Simulation summary

Crystal & Space group & Method & Result \\
\hline
Zn2InAs2 & I4/mmm & r2SCAN-L & unit-cell volume (Z = 2) 218.7 Å³; volume per atom 21.87 Å³ \\
Au1 Te1 Y4 & #62 & r²SCAN & unit-cell volume 661.0 Å³; number of atoms in the cell 24 \\
As1 S1 Si1 & #2 & vdW-DF3-opt2 & unit-cell volume (6 atoms) 136.7 Å³ \\
Li1 Mg1 O4 V1 & #63 & r²SCAN & unit-cell volume (Z = 4) 299.1 Å³ \\
Ag10 As1 P1 Zn2 & #139 & HSE06 & unit-cell volume 512.5 Å³; number of formula units Z 2 \\
C1 Ta1 W1 & #156 & GGA-PBE & unit-cell volume 39.79 Å³; number of formula units Z 1 \\
F1 Fr2 H3 Ni1 & #42 & r²SCAN & unit-cell volume 676.9 Å³; number of atoms in the cell 28 \\
NpFe2Ge2 & I4/mmm & PET-OMat-S (machine-learned potential) & unit-cell volume 159.8 Å³; number of atoms in the cell 10 \\
ScNbMo2 & P2/m & PET-MAD-S 1.6 (machine-learned potential) & unit-cell volume 69.40 Å³; number of formula units Z 1; volume per atom 17.35 Å³ \\
rocksalt magnesium telluride & - & PET-OMAD-S+D3(BJ) (machine-learned potential) & unit-cell volume (8 atoms) 195.8 Å³; volume per atom 24.48 Å³ \\
Ag1 Co4 Mn1 Se1 Te7 & #160 & r²SCAN & unit-cell volume (hexagonal axes, 42 atoms) 960.9 Å³ \\
Al4 Ge2 La1 Ni1 & #166 & PET-OMat-S (machine-learned potential) & unit-cell volume (hexagonal axes, Z = 3) 475.9 Å³ \\
VWP2 & P-3m1 & PET-OMat-S (machine-learned potential) & unit-cell volume (Z = 1) 55.77 Å³ \\
C$_{17}$H$_{16}$O$_{2}$ & #2 & r2SCAN+rVV10 & unit-cell volume (70 atoms) 618.8 Å³; volume per atom 8.840 Å³ \\
Fe1 Zn4 Zr5 & #123 & LDA & unit-cell volume (10 atoms) 168.3 Å³; volume per atom 16.83 Å³ \\
3R-copper indium oxide & - & CHGNet 0.3.0 (machine-learned potential) & unit-cell volume (hexagonal axes) 169.7 Å³; number of formula units Z 3 \\